DFT results

Formula  Space group  Functional  Unit-cell volume (7 atoms) [Å³]  Volume per atom [Å³]
Cr3Nb4  P6/mmm  PET-OMat-S (machine-learned potential)  109.4  15.63